Computed values

crystal; symmetry; system; method; result; experimental value
Rh2TiAl; No. 139; -; DFT-r2SCAN; "density 8.31 g/cm³; decomposition energy (negative if stable) -62 meV atom⁻¹; crystal binding energy relative to isolated atoms 5.87 eV atom⁻¹; density of states at the Fermi level 0.31 per eV per atom"; -
indium oxychloride (InOCl); No. 59; -; optB86b-vdW; "density 4.66 g/cm³; decomposition energy (negative if stable) -4 meV atom⁻¹"; density = 4.64 g/cm³
TaSeBr; No. 2; -; DFT-r2SCAN; "density 7.39 g/cm³; decomposition energy (negative if stable) 22 meV atom⁻¹; crystal binding energy relative to isolated atoms 4.89 eV atom⁻¹"; -
manganese disulfide (MnS2); No. 58; -; r2SCAN+rVV10; "density 3.56 g/cm³; decomposition energy (negative if stable) 91 meV atom⁻¹; crystal binding energy relative to isolated atoms 3.91 eV atom⁻¹; density of states at the Fermi level 0.03 per eV per atom"; MnS2 (hauerite, Pa-3): density = 3.46 g/cm³ (specific gravity)
AlZrF6; No. 2; -; DFT-r2SCAN; "density 3.56 g/cm³; decomposition energy (negative if stable) 114 meV atom⁻¹; crystal binding energy relative to isolated atoms 5.55 eV atom⁻¹"; -
PrYS3; No. 155; -; DFT-r2SCAN; "density 3.99 g/cm³; decomposition energy (negative if stable) 65 meV atom⁻¹"; -
PbMgF6; No. 148; -; DFT-r2SCAN; "density 5.22 g/cm³; decomposition energy (negative if stable) -34 meV atom⁻¹; crystal binding energy relative to isolated atoms 3.98 eV atom⁻¹"; -
NaLi3SiO4; No. 1; -; DFT (LDA); density 2.61 g/cm³; -
CaPbLu2O5; No. 11; -; DFT-r2SCAN; "density 8.58 g/cm³; crystal binding energy relative to isolated atoms 6.14 eV atom⁻¹"; -
Mn4B3C; No. 6; -; DFT-PBE; "density 6.71 g/cm³; decomposition energy (negative if stable) 119 meV atom⁻¹; crystal binding energy relative to isolated atoms 5.55 eV atom⁻¹; density of states at the Fermi level 0.38 per eV per atom"; -
EuAuSi; P63/mmc; -; DFT-r2SCAN; "density 9.08 g/cm³; decomposition energy (negative if stable) 18 meV atom⁻¹; crystal binding energy relative to isolated atoms 4.19 eV atom⁻¹; density of states at the Fermi level 1.07 per eV per atom"; -
Ta3TiC4; No. 221; -; DFT-PBEsol; "density 12.35 g/cm³; ⟨d_NN⟩ 2.206 Å; cell length a 4.412 Å; mean interatomic distance between tantalum and its 6 nearest neighbouring atoms 2.206 Å; mean interatomic distance between titanium and its 6 nearest neighbouring atoms 2.206 Å"; -
CsSbOF4; No. 74; -; DFT-r2SCAN; "density 4.29 g/cm³; crystal binding energy relative to isolated atoms 3.95 eV atom⁻¹"; -
ZnAu(CN)3; Aem2; -; DFT-r2SCAN; "density 3.77 g/cm³; decomposition energy (negative if stable) 290 meV atom⁻¹; crystal binding energy relative to isolated atoms 5.05 eV atom⁻¹"; -
K3Mg2PbBi3; P2/c; -; r2SCAN+rVV10; "density 5.22 g/cm³; decomposition energy (negative if stable) 41 meV atom⁻¹; crystal binding energy relative to isolated atoms 2.40 eV atom⁻¹"; -
V3IrB4; No. 47; -; DFT-r2SCAN; "density 8.78 g/cm³; decomposition energy (negative if stable) 44 meV atom⁻¹; crystal binding energy relative to isolated atoms 6.49 eV atom⁻¹; density of states at the Fermi level 0.57 per eV per atom"; -
Cs3MnH5; No. 140; -; DFT-r2SCAN; "density 3.49 g/cm³; crystal binding energy relative to isolated atoms 2.14 eV atom⁻¹"; -
CsCuNpS3; No. 63; -; DFT-r2SCAN; "density 5.52 g/cm³; crystal binding energy relative to isolated atoms 4.53 eV atom⁻¹"; -
CsCuF4; No. 140; -; r2SCAN+rVV10; "density 4.06 g/cm³; decomposition energy (negative if stable) 85 meV atom⁻¹; crystal binding energy relative to isolated atoms 3.57 eV atom⁻¹"; -
Sr2AgZn3; Imm2; -; DFT-r2SCAN; "density 5.19 g/cm³; decomposition energy (negative if stable) 12 meV atom⁻¹; crystal binding energy relative to isolated atoms 2.07 eV atom⁻¹; density of states at the Fermi level 0.70 per eV per atom"; -
Na6AgO2Cl; No. 123; -; DFT-PBEsol; density 2.79 g/cm³; -
Zr7Be2Te2; No. 12; nonmagnetic calculation; DFT-r2SCAN; "density 6.70 g/cm³; crystal binding energy relative to isolated atoms 5.17 eV atom⁻¹; density of states at the Fermi level 0.936 per eV per atom"; -
Rb3Pt2Ag; No. 72; -; r2SCAN+rVV10; "density 5.85 g/cm³; crystal binding energy relative to isolated atoms 2.69 eV atom⁻¹"; -
Tl4WO5; No. 4; -; DFT-r2SCAN; "density 7.24 g/cm³; decomposition energy (negative if stable) 33 meV atom⁻¹"; -
K2Ga3; No. 139; -; DFT-PBE; "density 3.32 g/cm³; decomposition energy (negative if stable) 4 meV atom⁻¹; crystal binding energy relative to isolated atoms 2.08 eV atom⁻¹"; -
LiSc2Al3; No. 164; -; DFT-PBE; "density 2.67 g/cm³; decomposition energy (negative if stable) 59 meV atom⁻¹; crystal binding energy relative to isolated atoms 3.69 eV atom⁻¹; density of states at the Fermi level 0.48 per eV per atom"; -
Sc4Rh; No. 14; nonmagnetic calculation; DFT-PBE; "density 4.21 g/cm³; crystal binding energy relative to isolated atoms 4.85 eV atom⁻¹; density of states at the Fermi level 1.39 per eV per atom"; -
Lu3Co4Al5; Pm; -; DFT-r2SCAN; "density 7.83 g/cm³; crystal binding energy relative to isolated atoms 4.51 eV atom⁻¹; density of states at the Fermi level 0.601 per eV per atom"; -
Cs2AgBi; No. 63; -; DFT-PBE; "density 5.25 g/cm³; decomposition energy (negative if stable) -60 meV atom⁻¹; crystal binding energy relative to isolated atoms 1.96 eV atom⁻¹"; -
SrCa2I6; No. 149; -; r2SCAN+rVV10; "density 4.08 g/cm³; decomposition energy (negative if stable) 44 meV atom⁻¹; crystal binding energy relative to isolated atoms 3.51 eV atom⁻¹"; -
Pd3As5Br21; No. 2; -; r2SCAN+rVV10; "density 4.32 g/cm³; crystal binding energy relative to isolated atoms 2.49 eV atom⁻¹"; -
tetragonal titanium beryllide; -; -; DFT-PBE; "density 2.33 g/cm³; decomposition energy (negative if stable) 0 meV atom⁻¹; crystal binding energy relative to isolated atoms 4.00 eV atom⁻¹; density of states at the Fermi level 0.23 per eV per atom"; density = 2.25 g/cm³ (D2b)